CaIrMnSi2 (I-4m2) / vdW-DF-cx / DOS near EF (about ±0.2 eV): 0.484 states/eV per atom / spin polarization near the Fermi level: -34.00 % / highest spin magnetic moment among all atomic sites: 2.478 Bohr magnetons
RbZnAs (P4/nmm), on the lattice of KZnAs / N12 / DOS near EF (about ±0.2 eV): 0.046 states/eV per atom
Mn3Pt (Pm-3n), uud spin arrangement / DFT (PBEsol) (remark: doubtful: the average over energy may be far from the value at the Fermi level itself, and can even change the other way) / DOS near EF (about ±0.2 eV): 1.323 states/eV per atom
CrCo2Te4 (C2/m), at the lattice parameters of CrRh2Te4 / DFT (PBEsol) / DOS near EF (about ±0.2 eV): 0.566 states/eV per atom / spin polarization near the Fermi level: 40.72 % / highest spin magnetic moment among all atomic sites: 2.994 Bohr magnetons